Calculated properties

Formula, Symmetry, System, Method, Remark, Result
double perovskite BYNO, -, uniaxial strain ε = +1% along [111], WC, doubtful, electron effective mass m* 0.67 m₀
Rb₂Co[B₆O₇(OH)₆]₂·4H₂O, P1̄, -, r2SCAN+U, -, size of the Co NMR quadrupolar coupling CQ 107 MHz; position of the highest-frequency peak in the cobalt NQR spectrum 21.3 MHz
In₃AsO₇, C222₁, -, DFT (r2SCAN), -, energy above the convex hull 25 meV per atom; atomisation energy per atom 4.41 eV per atom; crystal density 7.06 g cm⁻³
Ta₃VMn₄, P4/mmm, -, DFT (r2SCAN), -, magnetic moment per atom 0.2 μB/atom
Ga₃Al₂N₂As₃ (112̄0) surface, R3m, 7.3 Å slab, DFT-PBEsol, -, surface EA 4.0 eV
AgAlSeS, I2₁2₁2₁, electron transport, HSE06 + SOC, -, "S (900 K, doping 1e+18 cm⁻³) -439 μV/K; S (900 K, doping 1e+19 cm⁻³) -246 μV/K; S (900 K, doping 1e+20 cm⁻³) -92 μV/K"
TcF4, I4/mmm, -, hybrid DFT (HSE06), -, calculated smallest direct gap 2.69 eV; calculated Eg (with SOC) 2.64 eV
ZnTiN₂ (zinc titanium nitride), P3m1, -, DFT (r2SCAN), -, V/N 11 Å3/atom
Ag₃Cd₂BiO₆, C2/m, -, MACE-MPA-0 (machine-learned potential), without LO-TO splitting, maximum zone-center phonon frequency (no LO-TO splitting) 521 cm^-1
LiSr2NH2, Pnma, -, r2SCAN + SOC, "The holes are so heavy that they may hop rather than move in bands, which the calculation assumes", "a-axis Seebeck coefficient αa (undoped, T = 900 K) -971 μV/K; Seebeck tensor component Sbb at 900 K without doping -367 μV/K"
Sc₅Zn₂Sb, I4/mcm, -, DFT (r2SCAN), -, minimum scandium–zinc bond distance d_min 2.80 Å; minimum scandium–antimony bond distance d_min 3.01 Å
SrIrZn₂ (101̄0) surface, P6₃/mmc, 11.2 Å slab, DFT (r2SCAN), -, average nearest-neighbour interatomic distance 2.686 Å; slab thickness between the outermost nuclei 9.751 Å; smallest interatomic separation 2.509 Å